Calculations on the (20-1) surface of C₁₄H₁₂Br₂N₂Pb (C2/c) (top layer Br (out of HBr), then H, H, H (out of HBr), PbC₁₄N₂H₆, HBr, H, H, H, H, HBr and PbC₁₄N₂H₆) with r2SCAN+rVV10 yield a directionally averaged tensile surface stress of 0.1 N/m.
With r2SCAN, we obtain for the (10-14) surface of PtAgB (R-3m) (ending in B over Pt) a directionally averaged tensile surface stress of 1.3 N/m.